Computed values

DFT (LDA) gives CuNi3S4 (P-43m, No. 215) a calculated band gap of 0.00 eV. hybrid DFT (HSE06) predicts that a (10-10) slab of Zr6PdSe2 (slab thickness of about 13 Å, indexed in the ordered cell, Zr atoms nearest the surface replaced with Ti) has a calculated band gap of 0.00 eV. r2SCAN with HSE06 band edges predicts that the amorphous ZrO2–largely disordered Tl3Mo interface, with 7 interfacial O atoms per nm² (remark: a learned potential made the glass; doubtful) has an EF − Ev at the interface of 3.323 eV. DFT (r2SCAN) predicts that Ca3P6O6N8 (P-3) has a frequency ω of the strongest infrared-active mode of 906 cm-1, an infrared intensity IIR of the strongest IR-active phonon of 6871 km/mol, a total IR intensity of 23762 km/mol and a highest polar longitudinal optical phonon frequency of 1281 cm-1. r2SCAN+rVV10 with HSE06 band edges gives cubic RuSi (100)/tetragonal Ba2HfS4 (001) a hole barrier from RuSi into Ba2HfS4 of 1.34 eV and an electron barrier from Ba2HfS4 into RuSi of 0.41 eV. DFT (r2SCAN) predicts that Sc2C (P-3m1) has a total magnetic moment per atom of 0.00 μB per atom. DFT (r2SCAN) predicts that Zr5Co4 (C2/m, No. 12) has a maximum ρλ over the transport axes of 22.0 ×10⁻¹⁶ Ω m². DFT-PBEsol gives In3Al4P4As3 (R3m, No. 160) (3 GPa) a lowest zone-centre optic mode frequency (negative when imaginary) of 30.91 cm-1. DFT (r2SCAN) predicts that BiRuF6 (R-3, No. 148) has a shear modulus of 15 GPa and a Young's modulus of elasticity of 36 GPa. DFT (r2SCAN) gives Y3Ir2PdAl3 (P-62m, No. 189) a shear modulus of 38.4 GPa, a Young's modulus of elasticity of 104 GPa, a Poisson's coefficient ν of 0.35, a ρ_calc of 8.03 g/cm³, a bulk modulus B of 119 GPa and a universal elastic anisotropy index of 0.87. hybrid DFT (HSE06) gives the Mg3Hf2ZrN6 (131) surface (C2/m, No. 12) (Mg3Hf2ZrN6-terminated, with Mg3Hf2ZrN6 beneath, from the bulk band edges) a surface ionization potential (IP) of 4.71 eV. r2SCAN+rVV10 predicts that the Hg4TeS3 (110) surface (Pmn2_1, No. 31) (Te-terminated, with Hg beneath) has a surface relaxation Δz of the outer Te atoms (relative to the slab center, outward positive) of 0.35 Å. DFT (r2SCAN) gives La2B4O9 (P-1, No. 2) an E_f of -3.10 eV atom⁻¹. r2SCAN+rVV10 predicts that C5H5Br3GaN (P2_1/c, No. 14) has a mean atoms-in-molecules (AIM) basin volume for N of 13.1 Å^3, a mean atoms-in-molecules (AIM) basin volume for H of 6.3 Å^3, a mean atoms-in-molecules (AIM) basin volume for Ga of 11.8 Å^3, a mean atoms-in-molecules (AIM) basin volume for C of 11.2 Å^3 and a mean atoms-in-molecules (AIM) basin volume for Br of 40.7 Å^3. r2SCAN+rVV10 predicts that PtBr2Cl6 (C2/c, No. 15) has a mean atoms-in-molecules (AIM) basin volume for Pt of 15.0 Å^3, a mean atoms-in-molecules (AIM) basin volume for Br of 29.6 Å^3 and a mean atoms-in-molecules (AIM) basin volume for Cl of 27.2 Å^3. DFT (r2SCAN) gives V3W2Si3 (Ibam, No. 72) a 450 nm reflectance of 51 %, a 550 nm reflectance of 55 %, a 633 nm reflectance of 57 % and a 650 nm reflectance of 57 %. r2SCAN with hybrid band edges predicts that amorphous Y0.6La0.4O1.5 on InAs (remark: a learned potential made the glass; this method failed its lab check) has an electron tunneling barrier of 3.129 eV and a hole tunneling barrier of 1.969 eV. DFT (r2SCAN) gives Ag3Zn6Ga2 (C2/m) a real part of the relative permittivity at 633 nm of -30 and an imaginary permittivity ε″ at 633 nm of 26. DFT (r2SCAN) gives Cr2SiO5 (P-1, No. 2) an E_f of -2.63 eV atom⁻¹. HSE06 + SOC gives conduction-band electrons in InGaS2 (I4/mcm, No. 140) a Seebeck coefficient at 300 K and a carrier concentration of 1e+18 cm⁻³ of -59 μV/K, a Seebeck coefficient at 300 K and a carrier concentration of 1e+19 cm⁻³ of -93 μV/K and a Seebeck coefficient at 300 K and a carrier concentration of 1e+20 cm⁻³ of -31 μV/K. DFT (r2SCAN) predicts that AgSbSe2F6 (C2/c, No. 15) has an E_f of -1.80 eV atom⁻¹. r2SCAN+U gives CaMg14MnO16 (Pmmm, No. 47) a conduction-band density-of-states effective mass of 0.36 m_e, an effective density of states for electrons at T = 300 K of 5.5e+18 per cm³, a splitting between the lowest CB and the next like-spin CB of 1.38 eV, a hole effective mass of 7.2 m_e, a hole DOS mass mdh of 10 m_e and a 300 K effective density of valence-band states NV of 8e+20 per cm³. r2SCAN+U gives MgCo5(P2O7)4 (P-1, No. 2) a number of 3d electrons per cobalt atom in filled states of 6.8, a VBM-referenced center of mass of the occupied Co 3d partial DOS of -4.89 eV, a number of 3p electrons per phosphorus atom in filled states of 1.1, a VBM-referenced center of mass of the occupied P 3p partial DOS of -6.00 eV, a number of 2p electrons per oxygen atom in filled states of 5.1 and a VBM-referenced center of mass of the occupied O 2p partial DOS of -3.75 eV. DFT (r2SCAN) predicts that PbFePtO6 (P-3) has a distance between the nearest iron and oxygen atoms of 1.81 Å, a distance between the nearest platinum and oxygen atoms of 1.97 Å and a distance between the nearest lead and oxygen atoms of 2.22 Å.